Na3Pt4Ge4 (space group I-43m) by r²SCAN => volume of the conventional unit cell (22 atoms) 445.5 Å³
Cd$_2$HfB (space group P$\bar{3}$m1) by r²SCAN => unit cell volume (8 atoms) 136.5 Å³, volume per atom 17.06 Å³
SnHfS$_3$Se (space group Pm) by rVV10 => volume of the unit cell 145.9 Å³, number of formula units Z 1
ULi$_4$Cs$_2$O$_6$ (space group P$\bar{3}$m1) by HSE06 => unit cell volume (13 atoms) 191.5 Å³